Simulation summary

According to MACE-MPA-0 (machine-learned potential), FeCoGa (I4mm, tetragonal) has a unit-cell volume of 73.13 Å³ and a number of formula units Z of 2.
According to DFT (r2SCAN), LaCuMgS<sub>3</sub> (P2<sub>1</sub>/m, monoclinic) has a unit-cell volume (12 atoms) of 243.2 Å³.
According to DFT-PBEsol, Sn4Ge6S2Te7Se (Pm) has a unit-cell volume of 521.9 Å³ and a number of formula units Z of 1.
According to GFN1-xTB (tight binding), zinc-blende AlP (F-43m) has a unit-cell volume (Z = 4) of 172.0 Å³.